First-principles data

| formula | symmetry | theory | result |
|---|---|---|---|
| NbV3Mo2 | No. 123 | r2SCAN | distance to the convex hull 46 meV atom⁻¹; cohesion energy 5.35 eV per atom; electronic DOS g(E_F) 1.10 per eV per atom; Sommerfeld constant without mass enhancement 15.60 mJ/(mol K²); ρ_calc 8.21 g/cc |
| NiRh14Al | No. 123 | r2SCAN | distance to the convex hull 36 meV atom⁻¹; cohesion energy 5.39 eV per atom; electronic DOS g(E_F) 1.11 per eV per atom; Sommerfeld constant without mass enhancement 41.9 mJ/(mol K²); ρ_calc 11.68 g/cc |
| Y5Cu2Ag | No. 140 | r2SCAN | distance to the convex hull 40 meV atom⁻¹; cohesion energy 4.07 eV per atom; electronic DOS g(E_F) 0.96 per eV per atom; Sommerfeld constant without mass enhancement 18.08 mJ/(mol K²); ρ_calc 5.67 g/cc |
| Y2Mg3Au9 | No. 21 | r2SCAN | distance to the convex hull 20 meV atom⁻¹; cohesion energy 3.83 eV per atom; electronic DOS g(E_F) 0.39 per eV per atom; Sommerfeld constant without mass enhancement 13.0 mJ/(mol K²); ρ_calc 12.54 g/cc; formation energy with SOC -0.691 eV per atom |
| Ni2Rh5Ir2 | No. 2 | r2SCAN | distance to the convex hull 35 meV atom⁻¹; cohesion energy 5.62 eV per atom; electronic DOS g(E_F) 1.20 per eV per atom; Sommerfeld constant without mass enhancement 25.38 mJ/(mol K²); ρ_calc 14.18 g/cc; formation energy with SOC 0.008 eV per atom |
| HfZrAuC | No. 160 | r2SCAN | distance to the convex hull 104 meV atom⁻¹; cohesion energy 6.52 eV per atom; electronic DOS g(E_F) 0.46 per eV per atom; Sommerfeld constant without mass enhancement 4.32 mJ/(mol K²); ρ_calc 11.89 g/cc; formation energy with SOC -0.761 eV per atom |
| YbTcIrSi2 | No. 119 | r2SCAN | distance to the convex hull 0.0 meV atom⁻¹; cohesion energy 5.83 eV per atom; electronic DOS g(E_F) 1.06 per eV per atom; Sommerfeld constant without mass enhancement 12.45 mJ/(mol K²); ρ_calc 10.26 g/cc; formation energy with SOC -0.881 eV per atom |
| Ti5Ga2C3 | No. 166 | r2SCAN | distance to the convex hull 0.0 meV atom⁻¹; cohesion energy 6.09 eV per atom; electronic DOS g(E_F) 0.29 per eV per atom; Sommerfeld constant without mass enhancement 6.9 mJ/(mol K²); ρ_calc 5.32 g/cc |
| LaMgPt2Al | No. 119 | r2SCAN | distance to the convex hull 15 meV atom⁻¹; cohesion energy 5.19 eV per atom; electronic DOS g(E_F) 0.53 per eV per atom; Sommerfeld constant without mass enhancement 6.20 mJ/(mol K²); ρ_calc 9.48 g/cc; formation energy with SOC -1.052 eV per atom |
| Pd9Zn2Sb | P4/mmm | r2SCAN | distance to the convex hull 55 meV atom⁻¹; cohesion energy 3.88 eV per atom; electronic DOS g(E_F) 0.83 per eV per atom; Sommerfeld constant without mass enhancement 23.6 mJ/(mol K²); ρ_calc 11.09 g/cc; formation energy with SOC -0.339 eV per atom |
| BaY2In2 | P4/mbm | r2SCAN | distance to the convex hull 89 meV atom⁻¹; cohesion energy 3.49 eV per atom; electronic DOS g(E_F) 0.78 per eV per atom; Sommerfeld constant without mass enhancement 9.15 mJ/(mol K²); ρ_calc 5.84 g/cc |
| Ni3AgSi6 | No. 166 | r2SCAN | distance to the convex hull 29 meV atom⁻¹; cohesion energy 4.77 eV per atom; electronic DOS g(E_F) 0.16 per eV per atom; Sommerfeld constant without mass enhancement 3.8 mJ/(mol K²); ρ_calc 5.44 g/cc |
| Ca2MnNi3Ge4 | P-4m2 | r2SCAN | distance to the convex hull 42 meV atom⁻¹; cohesion energy 4.19 eV per atom; electronic DOS g(E_F) 0.48 per eV per atom; Sommerfeld constant without mass enhancement 11.3 mJ/(mol K²); ρ_calc 6.00 g/cc |
| Mg5Rh3 | I4/mmm | r2SCAN | distance to the convex hull 23 meV atom⁻¹; cohesion energy 3.53 eV per atom; electronic DOS g(E_F) 0.29 per eV per atom; Sommerfeld constant without mass enhancement 5.44 mJ/(mol K²); ρ_calc 5.62 g/cc |
| Co2AsTe2 | No. 194 | r2SCAN+rVV10 | distance to the convex hull 43 meV atom⁻¹; cohesion energy 3.78 eV per atom; electronic DOS g(E_F) 0.47 per eV per atom; Sommerfeld constant without mass enhancement 5.55 mJ/(mol K²); ρ_calc 7.85 g/cc; formation energy with SOC -0.165 eV per atom |
| Ti4Ni3Pt2 | C2/m | r2SCAN | distance to the convex hull 95 meV atom⁻¹; cohesion energy 5.50 eV per atom; electronic DOS g(E_F) 0.91 per eV per atom; Sommerfeld constant without mass enhancement 19.17 mJ/(mol K²); ρ_calc 10.08 g/cc; formation energy with SOC -0.608 eV per atom |
| Nb4ZnGa | No. 124 | r2SCAN | distance to the convex hull 75 meV atom⁻¹; cohesion energy 5.18 eV per atom; electronic DOS g(E_F) 0.66 per eV per atom; Sommerfeld constant without mass enhancement 9.36 mJ/(mol K²); ρ_calc 8.31 g/cc |
| Sr2MgAg4In3 | No. 115 | r2SCAN | distance to the convex hull 66 meV atom⁻¹; cohesion energy 2.71 eV per atom; electronic DOS g(E_F) 0.53 per eV per atom; Sommerfeld constant without mass enhancement 12.5 mJ/(mol K²); ρ_calc 6.39 g/cc |
| EuUTe4 | No. 44 | r2SCAN+rVV10 | distance to the convex hull 23 meV atom⁻¹; cohesion energy 4.25 eV per atom; electronic DOS g(E_F) 0.83 per eV per atom; Sommerfeld constant without mass enhancement 11.70 mJ/(mol K²); ρ_calc 7.89 g/cc; formation energy with SOC -1.185 eV per atom |
| Ni5Pd | No. 65 | r2SCAN | distance to the convex hull 33 meV atom⁻¹; cohesion energy 4.53 eV per atom; electronic DOS g(E_F) 1.23 per eV per atom; Sommerfeld constant without mass enhancement 17.46 mJ/(mol K²); ρ_calc 9.77 g/cc |
| AsP | No. 12 | r2SCAN+rVV10 | distance to the convex hull 56 meV atom⁻¹; cohesion energy 3.25 eV per atom; electronic DOS g(E_F) 0.06 per eV per atom; Sommerfeld constant without mass enhancement 0.26 mJ/(mol K²); ρ_calc 3.74 g/cc |
| AuZrTe2 | No. 38 | r2SCAN+rVV10 | distance to the convex hull 88 meV atom⁻¹; cohesion energy 4.41 eV per atom; electronic DOS g(E_F) 0.31 per eV per atom; Sommerfeld constant without mass enhancement 2.92 mJ/(mol K²); ρ_calc 9.26 g/cc; formation energy with SOC -0.697 eV per atom |
| Ba3In2Ga2 | No. 12 | r2SCAN | distance to the convex hull 36 meV atom⁻¹; cohesion energy 2.91 eV per atom; electronic DOS g(E_F) 0.53 per eV per atom; Sommerfeld constant without mass enhancement 8.75 mJ/(mol K²); ρ_calc 5.25 g/cc |
| La4Pt3Ag | No. 25 | r2SCAN | distance to the convex hull 16 meV atom⁻¹; cohesion energy 5.47 eV per atom; electronic DOS g(E_F) 0.79 per eV per atom; Sommerfeld constant without mass enhancement 14.96 mJ/(mol K²); ρ_calc 9.94 g/cc; formation energy with SOC -0.991 eV per atom |